Sr2YScAu4Zn4 (space group C2/m) by HSE => volume of the conventional unit cell 545.1 Å³, number of formula units Z 2
InGa2Al2BAs6 (space group Cm) by HSE => volume of the conventional unit cell (Z = 2) 528.5 Å³
MgCd3Te4 (space group P3m1) by GGA-PBE => volume of the conventional unit cell 286.7 Å³, number of formula units Z 1
ordered Mg0.4Cd0.2Zn0.4S (space group C2) by r²SCAN => volume of the conventional unit cell (20 atoms) 437.2 Å³
C7H13IO5 (space group C2) by r2SCAN+rVV10 => volume of the conventional unit cell (104 atoms) 980.7 Å³
Eu-Cu-Zn compound Eu2CuZn (space group R3m) by rVV10 => volume of the conventional unit cell (hexagonal axes) 337.3 Å³, number of formula units Z 3
magnesium rhodium telluride (MgRhTe) (space group F-43m) by r2SCAN+rVV10 => volume of the conventional unit cell (12 atoms) 238.0 Å³
ordered In0.25Al0.75Sb0.25As0.75 (space group Pmm2) by mBEEF => volume of the conventional unit cell 205.9 Å³, number of atoms in the cell 8
rhenium oxide (ReO3) (space group P6_322) by MS1 => volume of the conventional unit cell (8 atoms) 92.18 Å³, volume per atom 11.52 Å³
RbCuGeS3 (space group P4cc) by HSE => volume of the conventional unit cell 1296 Å³, number of atoms in the cell 48, volume per atom 26.99 Å³
Ti4N2PSe (space group P-6m2) by vdW-DF3-opt2 => volume of the conventional unit cell 99.83 Å³, number of formula units Z 1
KReOBr4 (space group C2/m) by r2SCAN+rVV10 => volume of the conventional unit cell 359.4 Å³, number of formula units Z 2
Hf2ZrPt3Ni3Zn3 (space group Imm2) by r²SCAN => volume of the conventional unit cell (24 atoms) 363.4 Å³
NbAlB4 (space group Immm) by r²SCAN => volume of the conventional unit cell 107.0 Å³, number of formula units Z 2
ordered Mg0.25Cd0.25Zn0.5O (space group Amm2) by GGA-PBEsol => volume of the conventional unit cell (16 atoms) 214.1 Å³
Hf-Pt-Ga-Bi compound Hf2Pt2GaBi (space group I-42d) by GGA-PBEsol => volume of the conventional unit cell 497.1 Å³, number of atoms in the cell 24
Ni2CuAl3 (space group Cmmm) by r2SCAN+rVV10 => volume of the conventional unit cell (Z = 2) 144.0 Å³
Mg-In compound MgIn (space group C2/m) by PET-OMat-S (machine-learned potential) => volume of the conventional unit cell 189.7 Å³, number of formula units Z 4
BaAg2Ge2 (space group I4/mmm) by r2SCAN-L => volume of the conventional unit cell (10 atoms) 232.4 Å³, volume per atom 23.24 Å³
Au3In (space group Pmmn) by r2SCAN+SOC => volume of the conventional unit cell (8 atoms) 145.9 Å³, volume per atom 18.23 Å³
AgGeAsSe3 (space group Cc) by r²SCAN => volume of the conventional unit cell (24 atoms) 586.8 Å³
Na3Y2GaO6 (space group C2/m) by r²SCAN => volume of the conventional unit cell 303.4 Å³, number of atoms in the cell 24, volume per atom 12.64 Å³
Ca2SeTe (space group P4/mmm) by r²SCAN => volume of the conventional unit cell (4 atoms) 117.7 Å³
Bi2MnAlO6 (space group Amm2) by GGA-PBEsol => volume of the conventional unit cell (Z = 2) 234.2 Å³, volume per atom 11.71 Å³